Computed values

When n-type carriers in K1 O7 P2 Y1 (No. 63) is calculated with r2SCAN+SOC, the thermopower at 900 K for a doping level of 1e+18 cm⁻³ is -552 μV/K, the thermopower at 900 K for a doping level of 1e+19 cm⁻³ is -356 μV/K and the thermopower at 900 K for a doping level of 1e+20 cm⁻³ is -170 μV/K.

We ran r²SCAN on Na1 Nb1 Se2 (No. 194) and found that its n(Nb 4d) per atom summed over filled states is 4.2, its occupied Nb 4d band center relative to the valence band maximum is -2.92 eV, its n(Se 4p) per atom summed over filled states is 4.6 and its occupied Se 4p band center relative to the valence band maximum is -4.04 eV.